Computed values

compound, space group, functional, volume of the conventional unit cell (12 atoms) [Å³]
MgSb2, C2/m, r2SCAN+rVV10, 322.9